[r²SCAN+rVV10] CaLaPS (R3m, no. 160), at T = 600 K: upper cut-off frequency enclosing 50% of the integrated spectral thermal conductivity κ(ω) for 100 nm grains = 79 1/cm, upper cut-off frequency enclosing 90% of the integrated spectral thermal conductivity κ(ω) for 100 nm grains = 167 1/cm
[r²SCAN] SrMgP2O7 (P2_1/c, no. 14), at T = 600 K: upper cut-off frequency enclosing 50% of the integrated spectral thermal conductivity κ(ω) for 100 nm grains = 65 1/cm, upper cut-off frequency enclosing 90% of the integrated spectral thermal conductivity κ(ω) for 100 nm grains = 302 1/cm
[r²SCAN+U] FeV2O6 (C2/m, no. 12), at T = 300 K: upper cut-off frequency enclosing 50% of the integrated spectral thermal conductivity κ(ω) for 100 nm grains = 111 1/cm, upper cut-off frequency enclosing 90% of the integrated spectral thermal conductivity κ(ω) for 100 nm grains = 554 1/cm
[r²SCAN+U] ZnMnSnO4 (P4_122, no. 91), at T = 600 K: upper cut-off frequency enclosing 50% of the integrated spectral thermal conductivity κ(ω) for 100 nm grains = 55 1/cm, upper cut-off frequency enclosing 90% of the integrated spectral thermal conductivity κ(ω) for 100 nm grains = 142 1/cm
[r²SCAN] Ca2MnAs2 (Cmc2_1, no. 36), at T = 600 K: upper cut-off frequency enclosing 50% of the integrated spectral thermal conductivity κ(ω) for 100 nm grains = 60 1/cm, upper cut-off frequency enclosing 90% of the integrated spectral thermal conductivity κ(ω) for 100 nm grains = 142 1/cm
[r²SCAN+U] Ga2CrSbO8 (Cmmm, no. 65), at T = 600 K: upper cut-off frequency enclosing 50% of the integrated spectral thermal conductivity κ(ω) for 100 nm grains = 124 1/cm, upper cut-off frequency enclosing 90% of the integrated spectral thermal conductivity κ(ω) for 100 nm grains = 288 1/cm
[r²SCAN+rVV10] CsHgAsS3 (P21/c), at 300 K: upper cut-off frequency enclosing 50% of the integrated spectral thermal conductivity κ(ω) for 100 nm grains = 21 1/cm, upper cut-off frequency enclosing 90% of the integrated spectral thermal conductivity κ(ω) for 100 nm grains = 58 1/cm
[r²SCAN] CaF2 (P4_2/mnm, no. 136), at T = 300 K: upper cut-off frequency enclosing 50% of the integrated spectral thermal conductivity κ(ω) for 100 nm grains = 118 1/cm, upper cut-off frequency enclosing 90% of the integrated spectral thermal conductivity κ(ω) for 100 nm grains = 261 1/cm
[r²SCAN+U] BiFePtO6 (P-31c, no. 163), at T = 300 K: upper cut-off frequency enclosing 50% of the integrated spectral thermal conductivity κ(ω) for 100 nm grains = 80 1/cm, upper cut-off frequency enclosing 90% of the integrated spectral thermal conductivity κ(ω) for 100 nm grains = 159 1/cm
[r²SCAN] Sc2Se2S (C2/m), at 600 K: upper cut-off frequency enclosing 50% of the integrated spectral thermal conductivity κ(ω) for 100 nm grains = 64 1/cm, upper cut-off frequency enclosing 90% of the integrated spectral thermal conductivity κ(ω) for 100 nm grains = 167 1/cm
[r²SCAN] Sc2P3N7 (P-42_1m, no. 113), at T = 300 K: upper cut-off frequency enclosing 50% of the integrated spectral thermal conductivity κ(ω) for 100 nm grains = 123 1/cm, upper cut-off frequency enclosing 90% of the integrated spectral thermal conductivity κ(ω) for 100 nm grains = 408 1/cm
[r²SCAN] Li5NBr2 (Immm, no. 71), at T = 300 K: upper cut-off frequency enclosing 50% of the integrated spectral thermal conductivity κ(ω) for 100 nm grains = 56 1/cm, upper cut-off frequency enclosing 90% of the integrated spectral thermal conductivity κ(ω) for 100 nm grains = 359 1/cm
[r²SCAN] Ba4Sn3O10 (I4/mmm, no. 139), at T = 300 K: upper cut-off frequency enclosing 50% of the integrated spectral thermal conductivity κ(ω) for 100 nm grains = 92 1/cm, upper cut-off frequency enclosing 90% of the integrated spectral thermal conductivity κ(ω) for 100 nm grains = 296 1/cm
[r²SCAN+rVV10] MgAl2TeSe3 (P1, no. 1), at T = 600 K: upper cut-off frequency enclosing 50% of the integrated spectral thermal conductivity κ(ω) for 100 nm grains = 47 1/cm, upper cut-off frequency enclosing 90% of the integrated spectral thermal conductivity κ(ω) for 100 nm grains = 105 1/cm
[r²SCAN] EuHfS3 (Pnma, no. 62), at T = 300 K: upper cut-off frequency enclosing 50% of the integrated spectral thermal conductivity κ(ω) for 100 nm grains = 58 1/cm, upper cut-off frequency enclosing 90% of the integrated spectral thermal conductivity κ(ω) for 100 nm grains = 134 1/cm
[r²SCAN] Sr2HoSbO6 (P21/c), at 600 K: upper cut-off frequency enclosing 50% of the integrated spectral thermal conductivity κ(ω) for 100 nm grains = 63 1/cm, upper cut-off frequency enclosing 90% of the integrated spectral thermal conductivity κ(ω) for 100 nm grains = 249 1/cm
[r²SCAN+rVV10] CsTbCdSe3 (Cmcm), at 300 K: upper cut-off frequency enclosing 50% of the integrated spectral thermal conductivity κ(ω) for 100 nm grains = 44 1/cm, upper cut-off frequency enclosing 90% of the integrated spectral thermal conductivity κ(ω) for 100 nm grains = 127 1/cm
[r²SCAN+rVV10] ordered SnTe0.5Se1.5 (Pm, no. 6), at T = 300 K: upper cut-off frequency enclosing 50% of the integrated spectral thermal conductivity κ(ω) for 100 nm grains = 55 1/cm, upper cut-off frequency enclosing 90% of the integrated spectral thermal conductivity κ(ω) for 100 nm grains = 99 1/cm
[r²SCAN] BaY2O4 (Fd-3m, no. 227), at T = 600 K: upper cut-off frequency enclosing 50% of the integrated spectral thermal conductivity κ(ω) for 100 nm grains = 66 1/cm, upper cut-off frequency enclosing 90% of the integrated spectral thermal conductivity κ(ω) for 100 nm grains = 171 1/cm
[r²SCAN+U] Cr(SO4)F (C2/c, no. 15), at T = 300 K: upper cut-off frequency enclosing 50% of the integrated spectral thermal conductivity κ(ω) for 100 nm grains = 101 1/cm, upper cut-off frequency enclosing 90% of the integrated spectral thermal conductivity κ(ω) for 100 nm grains = 378 1/cm
[r²SCAN+rVV10] Ba2MnHfSe5 (Cmc21), at 600 K: upper cut-off frequency enclosing 50% of the integrated spectral thermal conductivity κ(ω) for 100 nm grains = 35 1/cm, upper cut-off frequency enclosing 90% of the integrated spectral thermal conductivity κ(ω) for 100 nm grains = 92 1/cm
[r²SCAN+rVV10] ordered SnSe0.5S0.5 (P2_1/m, no. 11), at T = 300 K: upper cut-off frequency enclosing 50% of the integrated spectral thermal conductivity κ(ω) for 100 nm grains = 49 1/cm, upper cut-off frequency enclosing 90% of the integrated spectral thermal conductivity κ(ω) for 100 nm grains = 155 1/cm
[r²SCAN] ZnCr5S8 (I-4m2, no. 119), at T = 600 K: upper cut-off frequency enclosing 50% of the integrated spectral thermal conductivity κ(ω) for 100 nm grains = 72 1/cm, upper cut-off frequency enclosing 90% of the integrated spectral thermal conductivity κ(ω) for 100 nm grains = 184 1/cm